Crystal & Space group & Functional & Result \\
\hline
NaTl2RhCl6 & Fm-3m & r2SCAN+rVV10 shifted to the HSE06 gap & optical absorption edge at 10 μm⁻¹ (direct transitions only) 4.48 eV; direct optical absorption coefficient α at λ = 589 nm 0.00 per μm; ideal solar conversion efficiency of a 0.5 micron thick PV cell without phonon-assisted absorption 2.0 % \\
C16H14N2O10 & P-1, triclinic & r2SCAN+rVV10 shifted to the HSE06 gap & optical absorption edge at 10 μm⁻¹ (direct transitions only) 3.64 eV; direct optical absorption coefficient α at λ = 589 nm 0.00 per μm; ideal solar conversion efficiency of a 0.5 micron thick PV cell without phonon-assisted absorption 2.4 % \\
Sr3LaCr2O8 & Amm2 & r2SCAN+U shifted to the HSE06 gap & optical absorption edge at 10 μm⁻¹ (direct transitions only) 1.98 eV; ideal solar conversion efficiency of a 0.5 micron thick PV cell without phonon-assisted absorption 19.1 % \\
Fr2RbAsI6 & Fm-3m, cubic & r2SCAN+rVV10 shifted to the HSE06 gap & optical absorption edge at 10 μm⁻¹ (direct transitions only) 3.23 eV; direct optical absorption coefficient α at λ = 589 nm 0.00 per μm; ideal solar conversion efficiency of a 0.5 micron thick PV cell without phonon-assisted absorption 3.7 % \\
NaPdH2F8 & P-1 & r2SCAN+rVV10 shifted to the HSE06 gap & optical absorption edge at 10 μm⁻¹ (direct transitions only) 1.73 eV; ideal solar conversion efficiency of a 0.5 micron thick PV cell without phonon-assisted absorption 21.4 % \\
CsTlSe4 & Cm, monoclinic & r2SCAN+rVV10 shifted to the HSE06 gap & optical absorption edge at 10 μm⁻¹ (direct transitions only) 0.45 eV; ideal solar conversion efficiency of a 0.5 micron thick PV cell without phonon-assisted absorption 7.8 % \\